Computed values

r²SCAN predicts that MnPd$_{8}$Al$_{2}$ [C2/m, No. 12] has a 3d-projected local density of states at the Fermi level per eV per manganese atom of 0.19, a 4d-projected local density of states at the Fermi level per eV per palladium atom of 0.28 and a 3p-projected local density of states at the Fermi level per eV per aluminum atom of 0.31.
r²SCAN predicts that Co$_{2}$IrSi [F$\bar{4}$3m, No. 216] has a 3d-projected local density of states at the Fermi level per eV per cobalt atom of 0.75, a 5d-projected local density of states at the Fermi level per eV per iridium atom of 0.40 and a 3p-projected local density of states at the Fermi level per eV per silicon atom of 0.16.
r²SCAN gives ScHf$_{2}$Ni$_{2}$ [P4/mbm, No. 127] a 3d-projected local density of states at the Fermi level per eV per scandium atom of 1.05, a 5d-projected local density of states at the Fermi level per eV per hafnium atom of 0.92 and a 3d-projected local density of states at the Fermi level per eV per nickel atom of 0.38.
r²SCAN gives PdAg$_{4}$Au$_{3}$ [C2/m, No. 12] a 4d-projected local density of states at the Fermi level per eV per palladium atom of 0.32, a 4d-projected local density of states at the Fermi level per eV per silver atom of 0.038 and a 5d-projected local density of states at the Fermi level per eV per gold atom of 0.10.
r²SCAN predicts that hexagonal ZrRuAs has a 4d-projected local density of states at the Fermi level per eV per zirconium atom of 1.02, a 4d-projected local density of states at the Fermi level per eV per ruthenium atom of 1.01, a 4s-projected local density of states at the Fermi level per eV per arsenic atom of 0.028 and a 4p-projected local density of states at the Fermi level per eV per arsenic atom of 0.20.
r²SCAN gives Zr$_{4}$AlSnC$_{2}$ [P$\bar{6}$m2, No. 187] a 4d-projected local density of states at the Fermi level per eV per zirconium atom of 0.47, a 3p-projected local density of states at the Fermi level per eV per aluminum atom of 0.18, a 5s-projected local density of states at the Fermi level per eV per tin atom of 0.019, a 5p-projected local density of states at the Fermi level per eV per tin atom of 0.20 and a 2p-projected local density of states at the Fermi level per eV per carbon atom of 0.039.
r²SCAN gives LaVGe [P4/nmm] a 5d-projected local density of states at the Fermi level per eV per lanthanum atom of 0.70, a 4f-projected local density of states at the Fermi level per eV per lanthanum atom of 0.057, a 3d-projected local density of states at the Fermi level per eV per vanadium atom of 0.86, a 4s-projected local density of states at the Fermi level per eV per germanium atom of 0.008 and a 4p-projected local density of states at the Fermi level per eV per germanium atom of 0.19.
r²SCAN predicts that Hf$_{6}$Rh$_{5}$Zn [Immm, No. 71] has a 5d-projected local density of states at the Fermi level per eV per hafnium atom of 0.75, a 4d-projected local density of states at the Fermi level per eV per rhodium atom of 0.59 and a 3d-projected local density of states at the Fermi level per eV per zinc atom of 0.018.
r²SCAN predicts that ScNi [Pm$\bar{3}$m, No. 221] has a 3d-projected local density of states at the Fermi level per eV per scandium atom of 0.53 and a 3d-projected local density of states at the Fermi level per eV per nickel atom of 0.45.
r²SCAN predicts that Er$_{2}$Nb$_{3}$Ge$_{4}$ [Pnma, No. 62] has a 5d-projected local density of states at the Fermi level per eV per erbium atom of 0.24, a 4d-projected local density of states at the Fermi level per eV per niobium atom of 0.64, a 4s-projected local density of states at the Fermi level per eV per germanium atom of 0.005 and a 4p-projected local density of states at the Fermi level per eV per germanium atom of 0.097.
r²SCAN+rVV10 predicts that K$_{2}$U$_{2}$TiTe$_{6}$ [C2/m, No. 12] has a 6d-projected local density of states at the Fermi level per eV per uranium atom of 0.11, a 5f-projected local density of states at the Fermi level per eV per uranium atom of 0.83, a 3d-projected local density of states at the Fermi level per eV per titanium atom of 0.92, a 5s-projected local density of states at the Fermi level per eV per tellurium atom of 0.002 and a 5p-projected local density of states at the Fermi level per eV per tellurium atom of 0.11.
r²SCAN predicts that HfTi$_{3}$Nb [P$\bar{1}$, No. 2] has a 5d-projected local density of states at the Fermi level per eV per hafnium atom of 0.77, a 3d-projected local density of states at the Fermi level per eV per titanium atom of 1.07 and a 4d-projected local density of states at the Fermi level per eV per niobium atom of 1.18.
r²SCAN predicts that Li$_{2}$Ba$_{3}$TaO$_{6}$ [P$\bar{3}$m1, No. 164] has a 5d-projected local density of states at the Fermi level per eV per barium atom of 0.22, a 5d-projected local density of states at the Fermi level per eV per tantalum atom of 0.030 and a 2p-projected local density of states at the Fermi level per eV per oxygen atom of 0.022.
r²SCAN gives Zr3Mn7Fe2 [R-3m] a 4d-projected local density of states at the Fermi level per eV per zirconium atom of 0.78, a 3d-projected local density of states at the Fermi level per eV per manganese atom of 0.59 and a 3d-projected local density of states at the Fermi level per eV per iron atom of 0.73.
r²SCAN gives Cu2IrIn [P4/mmm] a 3d-projected local density of states at the Fermi level per eV per copper atom of 0.065, a 5d-projected local density of states at the Fermi level per eV per iridium atom of 0.48, a 5s-projected local density of states at the Fermi level per eV per indium atom of 0.076 and a 5p-projected local density of states at the Fermi level per eV per indium atom of 0.24.
r²SCAN predicts that Ca$_{2}$AgIn [Pmma, No. 51] has a 3d-projected local density of states at the Fermi level per eV per calcium atom of 0.50, a 4d-projected local density of states at the Fermi level per eV per silver atom of 0.026, a 5s-projected local density of states at the Fermi level per eV per indium atom of 0.041 and a 5p-projected local density of states at the Fermi level per eV per indium atom of 0.58.